At the G0W0@r2SCAN+U with spin-orbit coupling level, Cu1 O4 Pd3 (space group Pmna) (start: r²SCAN+U) shows a splitting of the conduction edge between the spins by G0W0 from r2SCAN+U with spin-orbit coupling of 0.00 eV.